Simulation summary

Task: estimate the r²SCAN result for HfV$_2$Mo (Immm).
Answer: DOS at the Fermi level 1.02 per eV per atom